## Ni-Ag-In compound Ni2AgIn2, slab model of the (0001) surface, about 10 Å thick (on the ordered crystal's own axes), with Bi for the outermost In
WC results
electronic density of states near the Fermi level (within about 0.2 eV): 0.533 states/eV per atom

## Ni3In2Ge (nickel indium germanide) in P6/mmm, -1.6% biaxial strain in the (11-20) plane
TM results
electronic density of states near the Fermi level (within about 0.2 eV): 0.547 states/eV per atom

## Nb-Ru-Co-Ir compound NbRuCoIr in F-43m
r2SCAN results
electronic density of states near the Fermi level (within about 0.2 eV): 0.921 states/eV per atom
Fermi velocity averaged over the Fermi surface: 3.394 10⁵ m/s
DOS spin polarization near EF: -31.85 %
largest atomic spin magnetic moment: 1.738 μB

## MoRbTeO6 in P312, +1% uniaxial strain along [0001]
WC results
electronic density of states near the Fermi level (within about 0.2 eV): 0.210 states/eV per atom

## Ag-Sn compound AgSn in Cmcm
PBEsol results
electronic density of states near the Fermi level (within about 0.2 eV): 0.366 states/eV per atom
Fermi velocity averaged over the Fermi surface: 10.26 10⁵ m/s

## Cu-Zn-Al compound CuZn2Al in Pmm2
optB88-vdW results
electronic density of states near the Fermi level (within about 0.2 eV): 0.270 states/eV per atom
Fermi velocity averaged over the Fermi surface: 8.927 10⁵ m/s

## ScHfZnCd in P4mm
MS0 results
electronic density of states near the Fermi level (within about 0.2 eV): 0.724 states/eV per atom
Fermi velocity averaged over the Fermi surface: 2.848 10⁵ m/s

## Ti4GeC2Bi in P-6m2, (11-20) surface, 6.3 Å film
HSE06 results
electronic density of states near the Fermi level (within about 0.2 eV): 0.443 states/eV per atom

## Mg-Sc-Ir compound MgSc3Ir2 in P4/mmm
vdW-DF-cx results
electronic density of states near the Fermi level (within about 0.2 eV): 0.475 states/eV per atom

## PdPt2Bi2 in R-3m, -1% biaxial strain in the (0001) plane
r²SCAN+SOC results
electronic density of states near the Fermi level (within about 0.2 eV): 0.444 states/eV per atom
energy difference ΔE with respect to the unstrained lattice: 2.166 meV per atom
average in-plane normal stress (+ tensile, − compressive): -1.614 GPa

## Zr-Al compound ZrAl7 in Fm-3m
LDA results
remark: doubtful
electronic density of states near the Fermi level (within about 0.2 eV): 0.581 states/eV per atom

## LaPtAlSi2 (lanthanum platinum aluminum silicide) in I4mm
LDA (VWN) results
electronic density of states near the Fermi level (within about 0.2 eV): 0.370 states/eV per atom